Simulation summary

According to r2SCAN+rVV10, orthorhombic gallium(III) selenide (600 K) has a lattice contribution to the thermal conductivity of 3.2 W m-1 K-1, a κ_lat without phonon-isotope scattering of 3.2 W m-1 K-1, a lattice thermal conductivity of a polycrystal with 100 nm grains of 2.4 W m-1 K-1, a lattice component of thermal diffusivity of 1.9 mm²/s, a heat capacity at constant volume (Cv) of 1.65 MJ/(m³ K) and a heat-capacity-weighted relative anharmonic linewidth (% of phonon frequency) of 2.4. At the r2SCAN meta-GGA level, Mo6GaAl in Pm-3, No. 200 shows an electron occupation of the 4d subshell per molybdenum atom of 5.3, a mean energy of the filled molybdenum 4d states measured from the Fermi level of -2.72 eV, an electron occupation of the 4s subshell per gallium atom of 1.0, a mean energy of the filled gallium 4s states measured from the Fermi level of -7.75 eV, an electron occupation of the 4p subshell per gallium atom of 2.3 and a mean energy of the filled gallium 4p states measured from the Fermi level of -3.45 eV. At the r2SCAN+U level, CsFe3(SeO3)2F6 in P-3m1 shows an rms vibrational amplitude of cesium in the c direction at 298 K of 0.163 Å, an rms displacement of Cs perpendicular to c at 298 K of 0.142 Å, an rms vibrational amplitude of iron in the c direction at 298 K of 0.124 Å, an rms displacement of Fe perpendicular to c at 298 K of 0.073 Å, an rms vibrational amplitude of selenium in the c direction at 298 K of 0.126 Å and an rms displacement of Se perpendicular to c at 298 K of 0.085 Å. According to r2SCAN with HSE06 band edges, crystalline Pt3Ni on amorphous ZrO2 (remark: a learned potential made the glass; doubtful) has a hole barrier height of 2.936 eV. At the r2SCAN+SOC level, a neutral Sn vacancy (site 3 of 3) in Sr2Mg3GaSn4 in P-4m2 (30-atom cell, from the pure elements) (remark: doubtful: it includes the strain energy of another functional's geometry) shows a formation energy of 1.53 eV. At the r2SCAN meta-GGA level, Rh4Zn2GaGe in P4/mmm shows a g(EF) of 0.17 per eV per atom. At the r2SCAN meta-GGA level, Ag2Au2In in C2/c, No. 15 shows an average Bader volume of Ag of 16.8 Å³, an average Bader volume of Au of 20.3 Å³ and an average Bader volume of In of 16.6 Å³. According to r2SCAN meta-GGA, PtCu5Au4 in P4/mmm, No. 123 has a calculated energy gap including spin-orbit interaction of 0.00 eV. According to r2SCAN+rVV10, C13H15ClN2O6 in P2_1, No. 4 has an E_hull of 309 meV/atom, an E_coh of 4.74 eV atom⁻¹ and a density of 1.58 g/cm3. At the r2SCAN meta-GGA level, CaAg2Au4Al in R-3m, No. 166 shows a CIELAB lightness L* of 90, an a* of -2, a b* of 5 and a colour coordinate C* (CIELAB) of 5. According to r2SCAN+rVV10, TaSe in P2_1/m, No. 11 has a magnetization M of 0.00 μB per atom. At the r2SCAN+rVV10 level, Cs3CaNp3S8 in R-3m, No. 166 shows a shortest Np–S distance of 2.73 Å, a shortest Ca–S distance of 2.84 Å and a shortest Cs–S distance of 3.48 Å.